Within EDIP (force field), beta-SiC is found to have a unit cell volume (Z = 4) of 83.02 Å³. Within MACE-MPA-0 (machine-learned potential), Cr2Te3 in No. 148 is found to have a unit cell volume (hexagonal axes, 30 atoms) of 772.3 Å³. Within r²SCAN+D4, TmBiTe3 in R3m is found to have a unit cell volume (hexagonal axes) of 513.6 Å³ and a number of atoms in the cell of 15. Within MACE-MPA-0 (machine-learned potential), YRu3Si2 in No. 191 is found to have a unit cell volume of 97.92 Å³, a number of formula units Z of 1 and a volume per atom of 16.32 Å³. K3AgMn2Cl9 in No. 164 was studied in r²SCAN+U+rVV10, where its unit cell volume equals 374.7 Å³, its number of atoms in the cell equals 15 and its volume per atom equals 24.98 Å³. Within DFT-LDA, TaW2 in No. 69 is found to have a unit cell volume of 191.1 Å³ and a number of atoms in the cell of 12. CdSnO3 in No. 8 was studied in MACE-MPA-0 (machine-learned potential), where its unit cell volume (Z = 4) equals 263.0 Å³ and its volume per atom equals 13.15 Å³. KTlZrS3 in P21/m was studied in r²SCAN+rVV10, where its unit cell volume (Z = 2) equals 300.5 Å³. Within r²SCAN, CaC2 in R-3m is found to have a unit cell volume (hexagonal axes) of 153.0 Å³ and a number of formula units Z of 3. TlHgOF in No. 11 was studied in r²SCAN+rVV10, where its unit cell volume (8 atoms) equals 149.6 Å³. Within MS0, ZrNb2Al in No. 123 is found to have a unit cell volume of 73.85 Å³, a number of formula units Z of 1 and a volume per atom of 18.46 Å³. Within r²SCAN+U, CaCuP2O7 in P-1 is found to have a unit cell volume of 256.5 Å³, a number of formula units Z of 2 and a volume per atom of 11.66 Å³. Within MACE-MPA-0 (machine-learned potential), MgIr2In in No. 225 is found to have a unit cell volume of 260.0 Å³ and a number of atoms in the cell of 16. VWCu2 in No. 129 was studied in r²SCAN, where its unit cell volume equals 1045 Å³, its number of atoms in the cell equals 80 and its volume per atom equals 13.06 Å³. Within GGA-PBE, VNb2GeSi5 in No. 107 is found to have a unit cell volume of 261.3 Å³ and a number of formula units Z of 2. Within revPBE+D3, CrB-type ZrNi is found to have a unit cell volume (8 atoms) of 127.9 Å³. Within r²SCAN, RhSbTe in Pca21 is found to have a unit cell volume of 268.3 Å³ and a number of formula units Z of 4. ScPd5Al4 in No. 123 was studied in PET-OMat-S (machine-learned potential), where its unit cell volume (Z = 1) equals 152.6 Å³. Within r²SCAN+U+rVV10, CsW2Mo2Cl13 in No. 5 is found to have a unit cell volume of 929.2 Å³ and a number of formula units Z of 2. Within PET-MAD-S 1.6 (machine-learned potential), cubic double perovskite Sr2MgWO6 is found to have a unit cell volume of 494.9 Å³ and a number of atoms in the cell of 40. Within r²SCAN, Zr3Cu5 in No. 4 is found to have a unit cell volume (80 atoms) of 1261 Å³. Pb2Bi2O7 in No. 9 was studied in r²SCAN, where its unit cell volume (44 atoms) equals 693.4 Å³. Hf3TiC2S2 in No. 164 was studied in SevenNet-l3i5 (machine-learned potential), where its unit cell volume equals 229.7 Å³ and its number of formula units Z equals 2. Ti2TaPd3SiGe2 in No. 6 was studied in GGA-PBEsol, where its unit cell volume (9 atoms) equals 136.0 Å³ and its volume per atom equals 15.11 Å³.